laurite (ruthenium disulfide) by r2SCAN → occupation n_4d per Ru atom 7.1, centre of gravity of the occupied Ru 4d states with respect to the top of the valence band -1.71 eV, occupation n_3p per S atom 4.2, centre of gravity of the occupied S 3p states with respect to the top of the valence band -4.40 eV
C₁₈H₁₆N₄O₂S (space group P1) by r²SCAN+rVV10 → occupation n_2p per N atom 3.6, centre of gravity of the occupied N 2p states with respect to the top of the valence band -3.99 eV, occupation n_3p per S atom 3.7, centre of gravity of the occupied S 3p states with respect to the top of the valence band -3.27 eV
SnPtCoO₆ (space group P4₂nm) by r²SCAN+U → occupation n_5p per Sn atom 0.8, centroid of the occupied Sn 5p PDOS (EF = 0) -4.70 eV, occupation n_2p per O atom 5.0, centroid of the occupied O 2p PDOS (EF = 0) -3.35 eV
EuBi2O4Br (space group P4/mmm) by r2SCAN → occupation n_5d per Eu atom 1.1, centre of gravity of the occupied Eu 5d states with respect to the top of the valence band -3.14 eV, occupation n_4f per Eu atom 6.2, centre of gravity of the occupied Eu 4f states with respect to the top of the valence band -0.87 eV, occupation n_6s per Bi atom 1.7, centre of gravity of the occupied Bi 6s states with respect to the top of the valence band -8.49 eV
TaAl14 (space group P42/mnm) by r2SCAN → occupation n_5d per Ta atom 4.6, centroid of the occupied Ta 5d PDOS (EF = 0) -2.40 eV, occupation n_3p per Al atom 2.0, centroid of the occupied Al 3p PDOS (EF = 0) -4.38 eV
Mg2Ir3PtSn4 (space group P-4m2) by r2SCAN → occupation n_5p per Sn atom 2.8, centroid of the occupied Sn 5p PDOS (EF = 0) -4.17 eV
LaRuIr2Al4 (space group R-3m) by r2SCAN → occupation n_5d per La atom 2.2, centroid of the occupied La 5d PDOS (EF = 0) -1.76 eV, occupation n_4f per La atom 0.1, centroid of the occupied La 4f PDOS (EF = 0) -1.47 eV, occupation n_4d per Ru atom 7.7, centroid of the occupied Ru 4d PDOS (EF = 0) -2.45 eV
Sr2RhIrGa4 (space group Amm2) by r2SCAN → occupation n_4p per Ga atom 2.3, centroid of the occupied Ga 4p PDOS (EF = 0) -2.86 eV
Lu₂Ge₂O₇ (lutetium pyrogermanate) (space group C2/m) by r2SCAN → occupation n_5d per Lu atom 1.1, centre of gravity of the occupied Lu 5d states with respect to the top of the valence band -2.53 eV, occupation n_4f per Lu atom 14, centre of gravity of the occupied Lu 4f states with respect to the top of the valence band -1.40 eV, occupation n_4s per Ge atom 0.5, centre of gravity of the occupied Ge 4s states with respect to the top of the valence band -6.89 eV
Ta5Sn2Si (space group I4/mcm) by r2SCAN → occupation n_5d per Ta atom 4.2, centroid of the occupied Ta 5d PDOS (EF = 0) -2.46 eV, occupation n_5s per Sn atom 1.2, centroid of the occupied Sn 5s PDOS (EF = 0) -8.82 eV, occupation n_5p per Sn atom 2.9, centroid of the occupied Sn 5p PDOS (EF = 0) -3.85 eV
Zr₄MgSc₂ (space group Cmmm) by r2SCAN → occupation n_3d per Sc atom 1.8, centroid of the occupied Sc 3d PDOS (EF = 0) -0.86 eV, occupation n_4d per Zr atom 3.2, centroid of the occupied Zr 4d PDOS (EF = 0) -1.34 eV
LaTl₃Te₂O₉ (space group P6₃/mmc) by r2SCAN → occupation n_6s per Tl atom 1.9, centre of gravity of the occupied Tl 6s states with respect to the top of the valence band -2.77 eV, occupation n_6p per Tl atom 0.5, centre of gravity of the occupied Tl 6p states with respect to the top of the valence band -2.65 eV, occupation n_5d per La atom 1.2, centre of gravity of the occupied La 5d states with respect to the top of the valence band -3.40 eV
YZr3C2S2 (space group P3m1) by r2SCAN → occupation n_4d per Y atom 2.0, occupation n_4d per Zr atom 2.9, centroid of the occupied Zr 4d PDOS (EF = 0) -3.44 eV, occupation n_2p per C atom 3.3, centroid of the occupied C 2p PDOS (EF = 0) -2.97 eV, occupation n_3p per S atom 4.7
B₆H₁₀ (hexaborane) (space group Cmc2₁) by r²SCAN+rVV10 → occupation n_2p per B atom 2.4, centre of gravity of the occupied B 2p states with respect to the top of the valence band -3.85 eV, occupation n_1s per H atom 0.8, centre of gravity of the occupied H 1s states with respect to the top of the valence band -4.18 eV
C20H14N4O4 (space group P-1) by r²SCAN+rVV10 → occupation n_2p per N atom 2.7, centre of gravity of the occupied N 2p states with respect to the top of the valence band -5.53 eV
In₉Zn₄La₁₁ (space group Cmmm) by r2SCAN → occupation n_5s per In atom 1.2, centroid of the occupied In 5s PDOS (EF = 0) -5.41 eV, occupation n_5p per In atom 2.1, centroid of the occupied In 5p PDOS (EF = 0) -1.64 eV